Calculated properties

TiV2C (001) in Cmcm, terminated by V over V and, on the other side, terminated by TiC over V / DFT (r2SCAN) / mean surface energy γ 2.87 J/m^2 / average isotropic surface stress (positive = tensile) 3.4 N/m
TaRu3 (10-11) in P-6m2, terminated by Ta over Ru and, on the other side, terminated by Ru over Ru and Ru / DFT (r2SCAN) / mean surface energy γ 2.70 J/m^2 / average isotropic surface stress (positive = tensile) 4.0 N/m
La6N3SeS2 (001) in C2/m, terminated by Se over La and, on the other side, terminated by La over N, La and S / DFT (r2SCAN) / mean surface energy γ 1.19 J/m^2 / average isotropic surface stress (positive = tensile) 0.7 N/m
YNi6Si6 (100) in P-4b2, terminated by 2 Y over Ni and, on the other side, terminated by Ni over Si, Si, Ni and NiSi / DFT (r2SCAN) / mean surface energy γ 1.80 J/m^2 / average isotropic surface stress (positive = tensile) 2.1 N/m
pyrite-type magnesium dioxide (210), terminated by O over Mg / DFT (r2SCAN) / mean surface energy γ 1.61 J/m^2 / position of filled surface states above the valence band edge 0.76 eV / E_CBM − ESS (lowest unoccupied surface state) 0.47 eV / average isotropic surface stress (positive = tensile) 0.8 N/m
ordered CuGa0.5Al1.5 (001) in P-4m2, terminated by half a plane of Cu over 2 Al and, on the other side, terminated by half a plane of Cu over GaAl / DFT (r2SCAN) / mean surface energy γ 1.60 J/m^2 / average isotropic surface stress (positive = tensile) 0.1 N/m
Sr3O2(AsO4) in Cmc2_1, (010) face, terminated by 2 O over O, As and 2 Sr and, on the other side, terminated by 2 O over O, As and 3 Sr / DFT (r2SCAN) / mean surface energy γ 0.83 J/m^2 / average isotropic surface stress (positive = tensile) -0.5 N/m
Zn2SnSiAs4 (110) in I-4, terminated by ZnSnAs2 over As and, on the other side, terminated by As over ZnSi / DFT (r2SCAN) / mean surface energy γ 0.71 J/m^2 / E_CBM − ESS (lowest unoccupied surface state) 0.39 eV / average isotropic surface stress (positive = tensile) 0.6 N/m
ordered HgSe0.5S0.5 (0001) in P3m1, terminated by Hg over S and, on the other side, terminated by Se over Hg / r2SCAN+rVV10 / mean surface energy γ 0.66 J/m^2 / average isotropic surface stress (positive = tensile) -0.6 N/m
orthorhombic trichromium dicarbide (001), terminated by Cr over Cr and C and, on the other side, terminated by C over Cr and Cr / DFT (r2SCAN) / mean surface energy γ 2.32 J/m^2 / average isotropic surface stress (positive = tensile) 0.3 N/m
BiNi2SnO6 (01-12) in R3, terminated by O over O and 2 Ni and, on the other side, terminated by 2 O over BiSn / DFT (r2SCAN) / mean surface energy γ 0.98 J/m^2 / average isotropic surface stress (positive = tensile) 0.9 N/m
Mo2SbS2 (001) in P2_1/m, terminated by S over Sb and, on the other side, terminated by Mo over S / DFT (r2SCAN) / mean surface energy γ 1.10 J/m^2 / average isotropic surface stress (positive = tensile) -0.3 N/m